First-principles data

[r2SCAN meta-GGA] Sc₄C₂S (space group Cmcm, #63): ΔE_hull = 52 meV per atom, E_coh = 5.99 eV per atom, N(EF) = 0.36 per eV per atom, band-structure Sommerfeld coefficient γ_band = 5.88 mJ/(mol K²), D_calc = 3.61 g/cc
[r2SCAN+rVV10, harmonic] CaP₂O₆N₂H₆ (space group P-3, #147): high-to-low edge ratio of the lowest-lying vibrational band gap at the r2SCAN level (1 if no gap opens) = 1.17, ZPVE (r²SCAN) = 177.4 meV per atom, r2SCAN vibrational entropy at 298 K = 202 J/(mol K)
[PBEsol+DMFT] Ti2W5 (space group R-3m): electronic specific heat coefficient = 15.470 mJ/(mol K²)
[r2SCAN meta-GGA] Ni-Rh-Cu compound Ni₆Rh₅Cu (space group Cmmm, #65): ΔE_hull = 33 meV per atom, E_coh = 4.89 eV per atom, N(EF) = 0.79 per eV per atom, band-structure Sommerfeld coefficient γ_band = 22.4 mJ/(mol K²), D_calc = 10.53 g/cc
[r2SCAN, harmonic] BiInS₂ (bismuth indium sulfide) (space group R-3m, #166): high-to-low edge ratio of the lowest-lying vibrational band gap at the r2SCAN level (1 if no gap opens) = 1, ZPVE (r²SCAN) = 20.5 meV per atom, r2SCAN vibrational entropy at 298 K = 181.6 J/(mol K)
[r2SCAN meta-GGA] BiHfSnO₆ (bismuth hafnium tin oxide) (space group P4₂nm, #102): ΔE_hull = 104 meV per atom, E_coh = 5.38 eV per atom, N(EF) = 0.20 per eV per atom, band-structure Sommerfeld coefficient γ_band = 4.32 mJ/(mol K²), D_calc = 8.35 g/cc, formation energy E_f calculated with spin–orbit coupling (SOC) = -2.103 eV per atom
[r2SCAN+rVV10] NaSnN (sodium tin nitride) (space group P6₃mc, #186): 50 K vibrational entropy = 6.0 J/(mol K), 100 K vibrational entropy = 22.8 J/(mol K), 200 K vibrational entropy = 54.3 J/(mol K), 298 K vibrational entropy = 78.0 J/(mol K), 600 K vibrational entropy = 126.0 J/(mol K), 1000 K vibrational entropy = 163.2 J/(mol K)
[r2SCAN meta-GGA] Fe6Al2B (space group P-62m): ΔE_hull = 64 meV per atom, E_coh = 4.76 eV per atom, N(EF) = 0.60 per eV per atom, band-structure Sommerfeld coefficient γ_band = 12.78 mJ/(mol K²), D_calc = 6.40 g/cc